DFT results

Task: estimate the r2SCAN result for CuLuYO2 (I4mm).
Answer: unit cell volume (10 atoms) 169.7 Å³

Q: What does SevenNet-0 (machine-learned potential) give for In2Co2AuNi (P3m1)?
A: The unit cell volume (6 atoms) is 91.09 Å³ and the volume per atom is 15.18 Å³.

Task: estimate the PBE result for Na2H2NI (Pm).
Answer: unit cell volume 105.8 Å³ and number of formula units Z 1

Q: What does r2SCAN give for MnBaN2 (I-42d)?
A: The unit cell volume is 249.6 Å³ and the number of atoms in the cell is 16.

Task: estimate the r²SCAN+U result for Ti3O4 (Cmc21).
Answer: unit cell volume 289.2 Å³ and number of formula units Z 4

Q: What does r2SCAN give for Pd6SiBi2 (Immm)?
A: The unit cell volume (18 atoms) is 338.6 Å³ and the volume per atom is 18.81 Å³.

Q: What does r2SCAN give for hexagonal Li2O2?
A: The unit cell volume (Z = 2) is 63.68 Å³.

Task: estimate the SevenNet-0 (machine-learned potential) result for PbGe5C2 (P3m1).
Answer: unit cell volume (8 atoms) 145.3 Å³

Q: What does SevenNet-l3i5 (machine-learned potential) give for VTiGe (I4/mmm)?
A: The unit cell volume (12 atoms) is 180.8 Å³ and the volume per atom is 15.07 Å³.

Q: What does spline MEAM (force field) give for α-Ti?
A: The unit cell volume is 34.79 Å³ and the number of atoms in the cell is 2.

Q: What does PET-OMat-S (machine-learned potential) give for HfZrCoP (P21/m)?
A: The unit cell volume is 131.4 Å³, the number of formula units Z is 2 and the volume per atom is 16.43 Å³.

Q: What does r2SCAN give for Y2GeS (I41/amd)?
A: The unit cell volume (Z = 4) is 375.8 Å³ and the volume per atom is 23.49 Å³.

Task: estimate the revPBE result for PrFe4P12 (Im-3).
Answer: unit cell volume 484.8 Å³ and number of atoms in the cell 34

Q: What does r²SCAN+rVV10 give for Pb2AcNaS4 (I4/mmm)?
A: The unit cell volume (16 atoms) is 422.7 Å³.

Q: What does HSE06 give for HgCd3Zn2S4Se2 (P1)?
A: The unit cell volume is 296.5 Å³ and the number of formula units Z is 1.

Task: estimate the r2SCAN result for Rh5Nb2Si (Pbam).
Answer: unit cell volume (Z = 2) 230.1 Å³

Q: What does rSCAN give for MoSiB4 (P6/mmm)?
A: The unit cell volume is 53.05 Å³ and the number of formula units Z is 1.

Task: estimate the PET-OMat-S (machine-learned potential) result for In2PAs (P-4m2).
Answer: unit cell volume 112.1 Å³ and number of formula units Z 1

Task: estimate the PBEsol result for InBPSb (R3m).
Answer: unit cell volume (hexagonal axes, Z = 3) 257.7 Å³

Q: What does r2SCAN give for Ga2AgPdSc4 (R-3m)?
A: The unit cell volume (hexagonal axes, 24 atoms) is 453.6 Å³.

Q: What does r²SCAN+D3(BJ)-ATM give for ZnPd2Ti (P4/mmm)?
A: The unit cell volume is 58.91 Å³ and the number of atoms in the cell is 4.

Task: estimate the PBEsol result for ScCu2 (I4/mmm).
Answer: unit cell volume (Z = 2) 87.45 Å³

Q: What does PET-OMAD-S (machine-learned potential) give for PbGe3O8 (Immm)?
A: The unit cell volume is 254.0 Å³ and the number of atoms in the cell is 24.

Task: estimate the r2SCAN result for akimotoite (MgSiO3).
Answer: unit cell volume (hexagonal axes, 30 atoms) 262.8 Å³

Task: estimate the HSE06 result for LaSr4 (R-3m).
Answer: unit cell volume (hexagonal axes, Z = 3) 767.4 Å³ and volume per atom 51.16 Å³

Q: What does HSEsol give for CuMnO2 (C2/m)?
A: The unit cell volume (Z = 2) is 89.84 Å³ and the volume per atom is 11.23 Å³.

Q: What does MACE-MPA-0 (machine-learned potential) give for MgLaAl2 (P4/mmm)?
A: The unit cell volume (4 atoms) is 94.18 Å³.

Task: estimate the PBE+D3(BJ)+SOC result for PbHg (P-6m2).
Answer: unit cell volume 54.68 Å³, number of atoms in the cell 2 and volume per atom 27.34 Å³

Q: What does MACE-MPA-0 (machine-learned potential) give for TiPbBa2O6 (Fm-3m)?
A: The unit cell volume (40 atoms) is 585.1 Å³.

Q: What does LDA give for Sn4Ni3 (C2/m)?
A: The unit cell volume (Z = 2) is 237.4 Å³ and the volume per atom is 16.96 Å³.

Q: What does r²SCAN+U give for MoTeO6 (P21/c)?
A: The unit cell volume is 386.2 Å³ and the number of formula units Z is 4.

Q: What does PBEsol give for Y2Cd3O6 (R3m)?
A: The unit cell volume (hexagonal axes, Z = 3) is 521.7 Å³ and the volume per atom is 15.81 Å³.